First-principles data

a-SiO$_{2}$/largely crystalline HfO$_{2}$ stack with a dipole layer of 75% Sr/25% Li oxide
functional: r²SCAN
remark: a learned potential made the glass
change in threshold voltage: -1.219 V
thickness added by the inserted layer: 2.085 Å
(E − E$_{crystalline}$ oxide) per cation: -1.043 eV

PbHfS$_{3}$ in Pnma, at 600 K
functional: r²SCAN+rVV10
phonon thermal conductivity along the a axis: 0.49 W/mK
b-axis lattice thermal conductivity: 1.5 W/mK
c-axis lattice thermal conductivity: 0.43 W/mK

Sc6NiSe2 in P-62m
functional: r²SCAN
formation energy from the elements: -0.9 eV per atom

niobium dioxyfluoride (NbO$_{2}$F) in Cc, no spin
functional: r²SCAN+U+rVV10
volume per atom: 14 Å³/atom

BaMg8Al4 in I4/mmm
functional: r²SCAN
mean atoms-in-molecules (AIM) charge on Ba: 0.96 e
mean atoms-in-molecules (AIM) charge on Al: -2.39 e

Mg$_{2}$Ga$_{3}$Al$_{2}$ in P-1
functional: r²SCAN
second-order elastic constant C$_{45}$: -0.1 GPa
second-order elastic constant C$_{46}$: -0.7 GPa
second-order elastic constant C$_{56}$: -0.2 GPa

MgHf$_{2}$Rh$_{3}$ in P4/mmm
functional: r²SCAN
second-order elastic constant C$_{11}$: 202 GPa
second-order elastic constant C$_{12}$: 202 GPa
second-order elastic constant C$_{13}$: 93.9 GPa
second-order elastic constant C$_{33}$: 249 GPa
second-order elastic constant C$_{44}$: 61.3 GPa
second-order elastic constant C$_{66}$: 81.2 GPa

TaVPt$_{6}$ in P4/mmm
functional: r²SCAN
unscreened plasma energy of the conduction electrons: 2.65 eV
minimum unscreened ħω_p over polarizations: 2.48 eV
solar absorptance α$_{s}$ (opaque): 41 %
daylight transmittance of a 10 nm film: 12 %
width of the hyperbolic region: 0.00 eV
average interband ε₂ between 800 and 2500 nm: 36

Sb on a Ga$_{2}$AsP(001) substrate
functional: r²SCAN
interfacial energy: 0.68 J m⁻²

MgBe6C2N2 in I4/mmm
functional: r²SCAN
formation energy from the elements: -0.5 eV per atom

SnHfO$_{3}$ in R3m
functional: SevenNet-l3i5 (machine-learned potential)
arithmetic mean of the Voigt and Reuss shear moduli: 50.21 GPa
VRH-averaged elastic modulus E: 132.1 GPa
max. Γ phonon freq. (computed cell): 738.1 cm^-1
VRH Poisson's ratio: 0.315
v$_{L}$ (polycrystal): 4.893 km s⁻¹
polycrystalline shear wave velocity: 2.541 km s⁻¹

La5Au2Si2 in Cmce
functional: r²SCAN
D(E$_{F}$) with spin-orbit interaction: 0.88 per eV per atom

RhIn$_{3}$ in Cmcm
functional: r²SCAN
average interband ε₂ between 800 and 2500 nm: 37

Sc$_{4}$OsCl$_{4}$ in C2/c, at 600 K
functional: r²SCAN
v$_{median}$ of heat carriers along the axis of largest κ: 2.3 km s⁻¹
median lifetime of heat-carrying phonons along the direction of highest thermal conductivity: 3.0 ps

P6$_{3}$/mmc Mg(10-11)/R-3c InBO$_{3}$(10-14)
functional: r²SCAN+rVV10 with HSE06 band edges
remark: this method failed a lab check: a barrier's change between two metals on one substrate
n-type Schottky barrier height: 0.52 eV
p-type Schottky barrier height: 4.24 eV

BaP$_{2}$O$_{4}$H$_{4}$ in Ccce, +1% uniaxial strain along [001]
functional: GW (G0W0@PBEsol)
calculated minimum direct band gap: 7.658 eV